Calculated properties

[r2SCAN meta-GGA] ThZrMn4 [Cmc21]: unit cell volume = 445.0 Å³, number of atoms in the cell = 24
[DFT (PBEsol)] magnesium silver antimonide [F-43m]: unit cell volume = 270.9 Å³, number of atoms in the cell = 12
[r2SCAN meta-GGA] HgZn3S2Te2 [R3m]: volume of the unit cell (hexagonal axes) = 609.3 Å³, number of atoms in the cell = 24, volume per atom = 25.39 Å³
[MACE-MPA-0+D3(BJ) (machine-learned potential)] red copper oxide [Pn-3m]: cell volume (Z = 2) = 76.59 Å³
[EAM (force field)] Mg5Al3 [Amm2]: unit cell volume = 323.7 Å³, number of atoms in the cell = 16
[r2SCAN meta-GGA] Cd3In2GaP3Se3 [Cm]: unit-cell volume = 625.2 Å³, number of formula units Z = 2
[PET-OMat-S (machine-learned potential)] Nb7Mo [I4/mmm]: unit cell volume = 286.6 Å³, number of atoms in the cell = 16, volume per atom = 17.91 Å³
[r2SCAN meta-GGA] Sc2GaAlN4 [P2/m]: unit-cell volume = 81.20 Å³, number of formula units Z = 1
[EAM (force field)] Ti2W5 [Fmmm]: cell volume V (Z = 4) = 457.8 Å³
[r2SCAN meta-GGA] CoNi3Si4 [P21/m]: cell volume (Z = 2) = 188.8 Å³, volume per atom = 11.80 Å³
[rev-vdW-DF2] rock-salt ScSb [Fm-3m]: unit cell volume (Z = 4) = 203.6 Å³
[HSE06 hybrid DFT] LiNbRuPb [F-43m]: unit cell volume (16 atoms) = 256.1 Å³, volume per atom = 16.01 Å³
[r2SCAN meta-GGA] hafnium germanate [R-3m]: conventional cell volume (hexagonal axes, Z = 3) = 177.4 Å³
[HSE06 hybrid DFT] AuInSe2 [R-3m]: cell volume V (hexagonal axes) = 265.6 Å³, number of formula units Z = 3, volume per atom = 22.14 Å³
[SCAN+rVV10] ordered Cs0.75Rb1.25Te [Pm]: unit cell volume (12 atoms) = 575.9 Å³
[PET-OMat-S (machine-learned potential)] actinium mononitride [P63mc]: conventional cell volume (4 atoms) = 100.7 Å³, volume per atom = 25.16 Å³
[DFT (PBE)] LuHgSe2Cl [C2/m]: unit cell volume (Z = 4) = 628.2 Å³, volume per atom = 31.41 Å³
[PET-MAD-S 1.6 (machine-learned potential)] TiZrMoSi6 [P2]: cell volume V (Z = 1) = 130.1 Å³
[MACE-MPA-0 (machine-learned potential)] La2TiScO6 [P4/mmm]: cell volume V (Z = 1) = 128.7 Å³
[r2SCAN meta-GGA] Ba2YInTe5 [Cmc21]: volume of the unit cell = 1339 Å³, number of atoms in the cell = 36
[r2SCAN meta-GGA] Mn2GaC MAX phase [P63/mmc]: cell volume = 90.64 Å³, number of atoms in the cell = 8, volume per atom = 11.33 Å³
[r2SCAN meta-GGA] SrPd2Ge2 [I4/mmm]: unit cell volume (10 atoms) = 199.4 Å³
[DFT (PBEsol)] ordered Bi2Se0.5Te2.5 [C2/m]: volume of the unit cell (20 atoms) = 681.2 Å³
[DFT-LDA] Cr2AlB [P63/mmc]: conventional cell volume = 87.04 Å³, number of formula units Z = 2
[PET-OMat-S (machine-learned potential)] Hf2Ti3N5 [Immm]: unit cell volume = 210.7 Å³, number of atoms in the cell = 20
[SCAN+rVV10] ScCu4Zn [F-43m]: cell volume (24 atoms) = 316.1 Å³
[HSE06 hybrid DFT] Ba4Zn2BiSb3 [Cm]: conventional cell volume = 741.9 Å³, number of atoms in the cell = 20, volume per atom = 37.10 Å³
[r2SCAN meta-GGA] NdCoOsSi2 [I-4m2]: conventional cell volume (Z = 2) = 164.4 Å³, volume per atom = 16.44 Å³
[MACE-MPA-0 (machine-learned potential)] In3Ga2As5 [I-4m2]: unit cell volume = 547.5 Å³, number of formula units Z = 2, volume per atom = 27.37 Å³
[r2SCAN+rVV10] ScFeP [Pnma]: volume of the unit cell (Z = 4) = 172.0 Å³, volume per atom = 14.33 Å³
[DFT (PBEsol)] ordered Hf1.5Zr0.5Pd3Ag [I4mm]: unit cell volume = 405.8 Å³, number of atoms in the cell = 24
[r2SCAN meta-GGA] Ta6PdC5 [P63/mmc]: unit-cell volume = 291.6 Å³, number of atoms in the cell = 24